Computed values

Calculations on Au$_2$GeBi$_2$ in P$\bar{1}$ with DFT (r2SCAN) yield a unit cell volume (10 atoms) of 242.7 Å³.

Calculations on La2Pt2O7 in Fd-3m with DFT (r2SCAN) yield a unit cell volume of 1170 Å³, a number of formula units Z of 8 and a volume per atom of 13.30 Å³.

With r2SCAN+U, we obtain for Fe$_2$Ca$_2$O$_7$ in Imma a unit cell volume of 485.8 Å³ and a number of atoms in the cell of 44.

Calculations on Zn$_3$Mn$_2$Hf in P4/mmm with PET-OMat-S (machine-learned potential) (remark: not the ground state) yield a unit cell volume of 91.23 Å³ and a number of formula units Z of 1.